manganese indium aluminum selenide (MnIn2AlSe6) [No. 15] by r2SCAN+rVV10 -> first-neighbor distance r(Al–Se) 2.52 Å, first-neighbor distance r(Mn–Se) 2.52 Å, first-neighbor distance r(In–Se) 2.56 Å
Rb2MnI6 [Fm-3m] by r2SCAN+U+rVV10 -> first-neighbor distance r(Mn–I) 2.76 Å, first-neighbor distance r(Rb–I) 3.95 Å
lanthanum rhodium iridium boride (La2Rh3Ir2B4) [No. 69] by r2SCAN -> first-neighbor distance r(Ir–B) 2.13 Å, first-neighbor distance r(Rh–B) 2.20 Å, first-neighbor distance r(La–B) 3.05 Å
Fr2RbHg2F7 [I4/mmm] by r2SCAN -> first-neighbor distance r(Hg–F) 2.25 Å, first-neighbor distance r(Fr–F) 3.06 Å, first-neighbor distance r(Rb–F) 3.14 Å